Computed values

crystal; symmetry; case; functional; surface energy γ [J/m²]
Sc2GeSiO2; P-4m2; (101) surface; DFT-r2SCAN; 0.9